Simulation summary

When KBeP (space group P6_3/mmc) is calculated with DFT-r2SCAN, the unit cell volume is 124.8 Å³, the number of atoms in the cell is 6 and the volume per atom is 20.79 Å³. When 3R-MoS2 (space group R3m) is calculated with DFT (LDA), the volume of the conventional unit cell (hexagonal axes) is 152.5 Å³ and the number of atoms in the cell is 9. We ran rev-vdW-DF2 on InLiO (space group P4/mmm) and found that its unit cell volume is 41.33 Å³ and its number of atoms in the cell is 3. We ran MACE-MPA-0 (machine-learned potential) on Pt3RhAl4 (space group Im-3m) and found that its volume of the conventional unit cell (Z = 2) is 229.7 Å³.